First-principles data

tetragonal SrYIn [P4/nmm]; DFT-r2SCAN; E above hull 47 meV/atom; atomization energy per atom 3.21 eV/atom; density of states at the Fermi energy 0.46 per eV per atom; γ_bare 3.24 mJ/(mol K²); ρ_calc 4.47 g/cm^3
orthorhombic TiV₂Sb [Ama2]; DFT-r2SCAN; E above hull 43 meV/atom; atomization energy per atom 4.45 eV/atom; density of states at the Fermi energy 1.06 per eV per atom; γ_bare 10.04 mJ/(mol K²); ρ_calc 7.11 g/cm^3
tetragonal CrFe₂Ru [P4/mmm]; DFT-r2SCAN; E above hull 99 meV/atom; atomization energy per atom 4.68 eV/atom; density of states at the Fermi energy 0.96 per eV per atom; γ_bare 9.08 mJ/(mol K²); ρ_calc 8.59 g/cm^3
tetragonal La₂Zn₄GaSi₃ [P4̄m2]; DFT-r2SCAN; E above hull 25 meV/atom; atomization energy per atom 3.56 eV/atom; density of states at the Fermi energy 0.21 per eV per atom; γ_bare 4.9 mJ/(mol K²); ρ_calc 6.10 g/cm^3
tetragonal Ti₅Sb₈ [I4₁22]; DFT-r2SCAN; E above hull 19 meV/atom; atomization energy per atom 3.81 eV/atom; density of states at the Fermi energy 0.45 per eV per atom; γ_bare 13.8 mJ/(mol K²); ρ_calc 7.21 g/cm^3; spin-orbit-corrected formation energy per atom -0.442 eV/atom
monoclinic Ba₆S₅I [C2/m]; r2SCAN+rVV10; E above hull 7 meV/atom; atomization energy per atom 4.82 eV/atom; density of states at the Fermi energy 0.23 per eV per atom; γ_bare 6.5 mJ/(mol K²); ρ_calc 4.55 g/cm^3; spin-orbit-corrected formation energy per atom -2.306 eV/atom
Ba2HfRuO6 [Fm-3m]; DFT-r2SCAN; E above hull 10 meV/atom; atomization energy per atom 6.22 eV/atom; density of states at the Fermi energy 0.27 per eV per atom; γ_bare 6.3 mJ/(mol K²); ρ_calc 7.92 g/cm^3; spin-orbit-corrected formation energy per atom -2.845 eV/atom
tetragonal Sc₅Au₄In [P4/mmm]; DFT-r2SCAN; E above hull 13 meV/atom; atomization energy per atom 4.41 eV/atom; density of states at the Fermi energy 0.63 per eV per atom; γ_bare 14.9 mJ/(mol K²); ρ_calc 9.36 g/cm^3; spin-orbit-corrected formation energy per atom -0.817 eV/atom
cubic Pt₂CuZn [Fm3̄m]; DFT-r2SCAN; E above hull 1 meV/atom; atomization energy per atom 4.60 eV/atom; density of states at the Fermi energy 0.16 per eV per atom; γ_bare 1.48 mJ/(mol K²); ρ_calc 15.73 g/cm^3; spin-orbit-corrected formation energy per atom -0.387 eV/atom
orthorhombic Sc₁₂Co₅Sn [Immm]; DFT-r2SCAN; E above hull 0.0 meV/atom; atomization energy per atom 4.46 eV/atom; density of states at the Fermi energy 0.55 per eV per atom; γ_bare 23.6 mJ/(mol K²); ρ_calc 4.51 g/cm^3; spin-orbit-corrected formation energy per atom -0.286 eV/atom
rhombohedral Ba₆Sr₃Pd [R3̄m]; DFT-r2SCAN; E above hull 0.0 meV/atom; atomization energy per atom 2.34 eV/atom; density of states at the Fermi energy 0.93 per eV per atom; γ_bare 21.9 mJ/(mol K²); ρ_calc 3.40 g/cm^3
tetragonal Sc₈GeAs₅ [I4̄]; DFT-r2SCAN; E above hull 52 meV/atom; atomization energy per atom 4.89 eV/atom; density of states at the Fermi energy 0.62 per eV per atom; γ_bare 20.6 mJ/(mol K²); ρ_calc 4.87 g/cm^3
orthorhombic KLuCuS₃ [Cmcm]; DFT-r2SCAN; E above hull 67 meV/atom; atomization energy per atom 4.45 eV/atom; density of states at the Fermi energy 0.56 per eV per atom; γ_bare 7.86 mJ/(mol K²); ρ_calc 4.52 g/cm^3
BaLa2Ag [P4mm]; DFT-r2SCAN; E above hull 52 meV/atom; atomization energy per atom 3.28 eV/atom; density of states at the Fermi energy 0.86 per eV per atom; γ_bare 8.08 mJ/(mol K²); ρ_calc 5.74 g/cm^3
hexagonal CdTi₄ON₂ [P6̄m2]; DFT-r2SCAN; E above hull 32 meV/atom; atomization energy per atom 5.75 eV/atom; density of states at the Fermi energy 0.47 per eV per atom; γ_bare 8.96 mJ/(mol K²); ρ_calc 6.06 g/cm^3
monoclinic BaSbP [P2₁/m]; r2SCAN+rVV10; E above hull 37 meV/atom; atomization energy per atom 3.78 eV/atom; density of states at the Fermi energy 0.31 per eV per atom; γ_bare 2.16 mJ/(mol K²); ρ_calc 5.26 g/cm^3; spin-orbit-corrected formation energy per atom -0.930 eV/atom